Simulation summary

## AuVO4 (space group C2/c)
PBE+U results
cell volume (Z = 4): 423.4 Å³
volume per atom: 17.64 Å³